DFT results

Crystal, Symmetry, System, Functional, Remark, Result
ZnSeO₄ (zinc selenate), I4̄, -, HSE06, -, calculated Eg 5.3 eV
ThHfTa₂C₄, P6₃/mmc, NM calculation, r2SCAN, -, ρ 13.20 g/cm3; cohesive energy 8.05 eV per atom; DOS at the Fermi level 0.271 per eV per atom
CsCl-type osmium monosilicide, -, -, PBEsol, -, directionally averaged bare plasma frequency 6.232 eV; mean ρ0 × λ over crystal directions 15.29 10⁻¹⁶ Ω m²
Li2MgPt, F-43m, -, "phonons alone in r2SCAN, at 300 K", -, electron mean free path λ at room temperature (r2SCAN) 12.2 nm
β-stannous fluoride, P2₁2₁2₁, -, "r2SCAN with independent particles and HSE06's gap, at long wavelengths", -, independent-particle birefringence Δn in the long-wavelength limit 0.036; long-wavelength refractive index (IPA) 1.81
rock-salt barium sulfide, -, (001) plane strained biaxially by +2.4%, PBEsol, -, lowest q = 0 optical phonon frequency ν_opt (minus sign if imaginary) 117.0 cm^-1; average lattice thermal conductivity at room temperature 4.433 W/(m K); phonon thermal conductivity κph in the plane normal to c at room temperature 3.908 W/(m K); lattice thermal conductivity κL along c at room temperature 5.483 W/(m K); orientation-averaged phonon thermal conductivity at room temperature for isotopically pure material 4.450 W/(m K)
L11 NiCu, R-3m, "(11-20) surface, 6.3 Å film", PBE, -, mean nearest-neighbour distance 2.432 Å; vertical distance between the film's topmost and bottommost nuclei 5.011 Å; shortest nearest-neighbor distance 2.371 Å
ScRh3H2, R3m, -, PBEsol with the coupling to phonons, -, electronic specific heat coefficient γ 9.12 mJ/(mol K²)
KRuO₃, R3̄, -, PBE, -, ρ 4.15 g/cm3; signed distance to the hull of all other phases (positive above) 21 meV/atom; cohesive energy 4.63 eV per atom
YbAuPb, F4̄3m, -, PBE, -, ρ 11.49 g/cm3; signed distance to the hull of all other phases (positive above) 42 meV/atom; cohesive energy 3.13 eV per atom; DOS at the Fermi level 1.62 per eV per atom
Li2Si2O5, Ccc2, -, r2SCAN+rVV10, without LO-TO splitting, maximum zone-center phonon frequency (no LO-TO splitting) 1179 cm^-1
sillenite PbBi₁₂O₂₀, -, -, r2SCAN, -, formation energy per atom -1.3 eV per atom
NbTaW2, P4/mmm, -, PBE, -, Debye temperature from elastic wave velocities 293.5 K
half-Heusler titanium cobalt antimonide, -, (001) plane strained biaxially by +1.2%, LDA, doubtful, average electron effective mass 2.24 m_e
Mn2GeSiTe6, R3, -, r2SCAN, -, net magnetization 0.8 μB/atom
ErNiGe2, Immm, -, PBE, -, ρ 8.77 g/cm3; signed distance to the hull of all other phases (positive above) -27 meV/atom; DOS at the Fermi level 0.39 per eV per atom
Sr2CuCoO4, P42/mcm, -, r2SCAN, -, maximum altermagnetic spin splitting 0.52 eV; avg. altermagnetic splitting ΔE_avg 0.089 eV; energy of the lowest non-altermagnetic order relative to the lowest altermagnetic order 0.1 meV per magnetic atom
LiLu4AlSe8, F-43m, -1.2% biaxial strain in the (110) plane, PBEsol, -, directional harmonic mean hole mass ⟨1/mh*⟩⁻¹ 0.377 m_e; energy relative to the unstrained structure 1.974 meV/atom; average in-plane stress (σxx + σyy)/2 (tensile > 0) -1.028 GPa
Hf₂TiTaN₄, I4̄m2, -, RPBE, -, formation energy per atom -1.3 eV per atom
L12 scandium trialuminide, Pm3̄m, "ε_biax = +2.4% in the (111) plane, all other strains zero", PBEsol, -, ρ(300 K) 8 μΩ-cm
ZrSCl, Pmmn, -, r2SCAN+rVV10, -, min ω_opt(Γ) 86 cm^-1; maximum phonon frequency ω_max at the Gamma point (no NAC) 363 cm^-1
Y(OH)₂Br, P2₁/m, -, the Bethe-Salpeter equation (on r2SCAN's bands), -, total oscillator strength f_tot of the first bright exciton 0.27 per nm³; singlet–triplet energy gap ΔEST 32.7 meV; Eb^BSE (lowest singlet exciton) 0.646 eV; first bright exciton energy above S1 434 meV; offset above S1 of the lowest singlet exciton that is not optically dark 368 meV
Li₂Th(CN₂)₃, P6₃22, -, HSE06, -, calculated minimum direct band gap 5.00 eV
Ti₂PtAl, P3m1, -, PET-MAD-S 1.6 (machine-learned potential), -, cell volume per atom 16 Å3/atom